DFT results

Nb6Ir2B9 in No. 69 / r2SCAN meta-GGA / unit cell volume (Z = 8) 1455 Å³
C12H4F4Cl2Se2 in No. 2 / PET-MAD-S 1.6+D3(BJ) (machine-learned potential) / unit cell volume 321.4 Å³ / number of atoms in the cell 24 / volume per atom 13.39 Å³
AgInTe2 in No. 33 / r2SCAN meta-GGA / conventional cell volume 545.5 Å³ / number of atoms in the cell 16 / volume per atom 34.09 Å³
cubic perovskite BaTiO3 / PET-MAD-S 1.6 (machine-learned potential) / unit cell volume 63.70 Å³ / number of atoms in the cell 5
Os6GeAs in R-3m / PET-OMat-S (machine-learned potential) / unit cell volume (hexagonal axes) 360.7 Å³ / number of atoms in the cell 24
Sr3Al3Ge2NbO14 in No. 150 / GGA-PBEsol / conventional cell volume 299.1 Å³ / number of atoms in the cell 23
Mn2OsN in No. 187 / r2SCAN meta-GGA / cell volume V 43.76 Å³ / number of formula units Z 1
Sr2TiMnO6 in No. 123 / MACE-MPA-0 (machine-learned potential) / volume of the conventional unit cell (10 atoms) 119.1 Å³ / volume per atom 11.91 Å³
LaSb in No. 194 / GGA-PBEsol / conventional cell volume (Z = 2) 166.6 Å³
GeSb2S7 in No. 113 / r²SCAN+rVV10 / unit cell volume (20 atoms) 572.8 Å³
CuNb8Si2S16F6 in No. 160 / vdW-DF3-opt2 / cell volume V (hexagonal axes, 99 atoms) 1930 Å³
Ba3CaPb2O9 in P-3m1 / GGA-PBEsol / unit-cell volume 239.8 Å³ / number of formula units Z 1
Cd3Se2Te in Cmc21 / bond-order (force field) / unit cell volume 709.7 Å³ / number of formula units Z 4
SrCu2F11 in I4/mcm / r2SCAN meta-GGA / unit cell volume 841.1 Å³ / number of atoms in the cell 56
Cu2SiO3 in No. 36 / r2SCAN meta-GGA (remark: doubtful) / volume of the conventional unit cell 309.8 Å³ / number of formula units Z 4
Si in P63/mmc / GGA-PBEsol / unit cell volume 56.13 Å³ / number of atoms in the cell 4 / volume per atom 14.03 Å³
MgGeO3 in No. 155 / MACE-MPA-0+D3(BJ) (machine-learned potential) / unit cell volume (hexagonal axes) 294.0 Å³ / number of atoms in the cell 30
HfO2 in No. 137 / r2SCAN meta-GGA / unit cell volume 66.35 Å³ / number of atoms in the cell 6 / volume per atom 11.06 Å³
CsLi3Ca4Br12 in No. 204 / r²SCAN+rVV10 / cell volume V 1198 Å³ / number of formula units Z 2 / volume per atom 29.96 Å³
SnSi5 in No. 12 / GFN1-xTB (tight binding) / volume of the unit cell (Z = 4) 560.7 Å³
Sn2Si4GeC in Pm / PET-OMat-S (machine-learned potential) / unit cell volume (8 atoms) 170.5 Å³
InScN2 in Cm / MACE-MPA-0 (machine-learned potential) / unit-cell volume 244.3 Å³ / number of formula units Z 4 / volume per atom 15.27 Å³
AuAlH4 in Cmmm / r²SCAN+rVV10 / unit cell volume (12 atoms) 130.0 Å³ / volume per atom 10.84 Å³
Ni4SiGe3 in Pm / GGA-PBEsol / unit cell volume 102.4 Å³ / number of atoms in the cell 8
Zr2Nb3Fe in R-3m / r2SCAN meta-GGA / cell volume (hexagonal axes, Z = 3) 333.9 Å³ / volume per atom 18.55 Å³
Cd2AuInSe4 in No. 82 / r²SCAN+rVV10 / unit cell volume (Z = 2) 444.6 Å³ / volume per atom 27.79 Å³
BaAu2Al2 in No. 129 / r2SCAN meta-GGA / cell volume V (Z = 2) 226.7 Å³
K2GeAs2 in No. 72 / r²SCAN+rVV10 / unit cell volume (20 atoms) 603.6 Å³
RbKZn2Sb2 in No. 164 / GGA-PBEsol / volume of the unit cell 189.9 Å³ / number of atoms in the cell 6
C40 TaSi2 in No. 180 / r²SCAN+rVV10 / unit-cell volume 129.1 Å³ / number of formula units Z 3 / volume per atom 14.34 Å³
LaAuInGa2 in No. 5 / SevenNet-0 (machine-learned potential) / unit cell volume (10 atoms) 226.3 Å³ / volume per atom 22.63 Å³
rhombohedral FeF3 in No. 167 / HSE06 hybrid DFT / unit cell volume (hexagonal axes, Z = 6) 335.8 Å³